Computed values

[EAM (force field)] L11 CoPt: volume of the unit cell (hexagonal axes, 6 atoms) = 77.47 Å³
[PBE] Ta3SbS10 [P4mm, no. 99]: volume of the unit cell (14 atoms) = 543.0 Å³, volume per atom = 38.78 Å³
[r²SCAN] intermetallic BaGa5 [P6/mmm, no. 191]: volume of the unit cell (6 atoms) = 135.2 Å³, volume per atom = 22.53 Å³
[PET-OMat-S (machine-learned potential)] TiTaCSi [R3m, no. 160]: volume of the unit cell (hexagonal axes, 12 atoms) = 163.1 Å³, volume per atom = 13.59 Å³
[GFN1-xTB (tight binding)] Ga4AlPAs4 [I-4m2]: volume of the unit cell = 464.1 Å³, number of formula units Z = 2
[r²SCAN] Cs2NiIClBr2 [Pm, no. 6]: volume of the unit cell = 295.5 Å³, number of formula units Z = 1
[r²SCAN+rVV10] molybdenum manganese iridium silicide (MoMnIrSi) [Imm2, no. 44] (remark: doubtful): volume of the unit cell = 106.4 Å³, number of formula units Z = 2, volume per atom = 13.30 Å³
[PBEsol] intermetallic Y2Cu6Al [P-3m1, no. 164]: volume of the unit cell = 140.1 Å³, number of formula units Z = 1, volume per atom = 15.56 Å³
[r²SCAN+D3(BJ)] C2H6Te2 [P212121]: volume of the unit cell (40 atoms) = 571.2 Å³
[optB88-vdW] zirconium molybdenum selenide (ZrMo2Se8) [P-3m1, no. 164]: volume of the unit cell (Z = 1) = 320.9 Å³, volume per atom = 29.17 Å³
[r²SCAN] L12 VPd3: volume of the unit cell = 58.36 Å³, number of formula units Z = 1, volume per atom = 14.59 Å³
[rev-vdW-DF2] HfSBr [Pmmn, no. 59]: volume of the unit cell = 140.6 Å³, number of atoms in the cell = 6